formula	space group	method	formation energy [eV/atom]
Se<sub>5</sub>Te	P2	optB86b-vdW	0.00
N<sub>21</sub>Si<sub>17</sub>	C2/m	r²SCAN	-1.19
C<sub>6</sub>ClKNa	R3m	r2SCAN+rVV10	-0.50
BaOS<sub>2</sub>Si	I-42m	PBE	-1.87
MgZnTe2	P-4m2	r2SCAN+rVV10	-0.76
MoSb2O6	Fmm2	r2SCAN+rVV10	-1.76
AgF<sub>6</sub>Zr	I4/mmm	r²SCAN	-2.95
TiMoSiC	P63mc	MACE-MPA-0 (machine-learned potential)	-0.53
LiFe2VO6	R3	r2SCAN+U	-1.97
Br<sub>6</sub>OSW	P1	r2SCAN+rVV10	-0.64
LiMgSbO4	Imma	r²SCAN	-2.12
NbSeCl3	P2/c	r2SCAN+D4	-1.40